{"formula": "h-BN", "sg": "P63/mmc", "case": "interstitial H, in the growth that favours it most", "xc": "r2SCAN+rVV10 with HSE06 band edges", "remark": "The perfect crystal gains by a distortion that a defect or a carrier set off in another calculation, so it is probably unstable at 0 K, and these numbers are for the undistorted form", "formation energy with the Fermi level at midgap [eV]": 2.22}
{"formula": "half-Heusler NiScSb", "case": "Sn dopant on a Sb site (Sn_Sb), in the growth that favours it most", "xc": "r2SCAN with HSE06 band edges", "remark": "Its formation energy is below zero at every Fermi level, so either the crystal takes up this defect in bulk, or a competing phase that would limit it isn't listed", "formation energy with the Fermi level at midgap [eV]": -0.45}